DFT results

We ran r2SCAN+rVV10 on Rb2ZrTe3 in C2/c and found that its conventional cell volume is 982.3 Å³ and its number of atoms in the cell is 24.
When GeScInSe4 in I-4m2 is calculated with GGA-PBEsol, the cell volume V (Z = 2) is 327.9 Å³.
When Ti2InB2 in Cmmm is calculated with AM05, the conventional cell volume is 122.8 Å³, the number of atoms in the cell is 10 and the volume per atom is 12.28 Å³.
We ran MACE-MPA-0 (machine-learned potential) on W2AuAl in I4/mmm and found that its unit cell volume (8 atoms) is 126.3 Å³.
We ran GGA-PBE on Hf5Ge3 in P63/mcm and found that its volume of the conventional unit cell is 308.7 Å³, its number of atoms in the cell is 16 and its volume per atom is 19.29 Å³.
When MoVS4 in P-6m2 is calculated with r2SCAN+rVV10, the unit cell volume is 107.2 Å³ and the number of atoms in the cell is 6.
We ran GGA-PBE on NaH in Fm-3m and found that its volume of the unit cell is 112.6 Å³, its number of atoms in the cell is 8 and its volume per atom is 14.08 Å³.
We ran PET-MAD-S 1.6 (machine-learned potential) on Au6InSb in Pmm2 (remark: doubtful: it relaxed to a cell whose proportions differ from the given one's by over 8%) and found that its unit-cell volume is 154.0 Å³ and its number of atoms in the cell is 8.